First-principles data

Formula; Symmetry; Functional; Result
Cd2ZrO4; Imma, orthorhombic; PBEsol; conventional cell volume (Z = 4) 395.1 Å³
W2RuCo; P4/mmm, tetragonal; SCAN; conventional cell volume (Z = 1) 54.58 Å³
Cu12Zn6TiSi5Te12S12; C2, monoclinic; r2SCANh; "volume of the conventional unit cell 2116 Å³; number of formula units Z 2; volume per atom 22.04 Å³"
MgGdCu2; Fm-3m; SevenNet-l3i5 (machine-learned potential); "unit cell volume 297.7 Å³; number of atoms in the cell 16"
Heusler Ni2MnSb; Fm-3m, cubic; r2SCAN; unit cell volume (Z = 4) 219.2 Å³
Sr2Mn2SnO8; C2/m; r2SCAN; "conventional cell volume 346.2 Å³; number of atoms in the cell 26; volume per atom 13.32 Å³"
Al2NP; Pmn21; PET-OMat-S (machine-learned potential); unit cell volume (Z = 2) 119.2 Å³
Ag15Cd4O20; R3c; r2SCAN; "conventional cell volume (hexagonal axes, Z = 6) 3143 Å³; volume per atom 13.43 Å³"
GdCuAl3; I4mm, tetragonal; MACE-MPA-0 (machine-learned potential); volume of the unit cell (Z = 2) 185.4 Å³
Al2AsP; P3m1, trigonal; PET-OMat-S (machine-learned potential); "conventional cell volume 88.64 Å³; number of formula units Z 1"
CsZnTlCl4; I4mm, tetragonal; r2SCAN+SOC; "unit cell volume 418.7 Å³; number of atoms in the cell 14"
W6Mo; P-1, triclinic; PBEsol; "unit-cell volume 109.5 Å³; number of formula units Z 1"